* HgZnSn2As4 in I-4: HSE06+D3 cell volume per atom 25.7 Å3/atom
* TiFePd2 in P4/mmm: r²SCAN bulk elastic modulus 172 GPa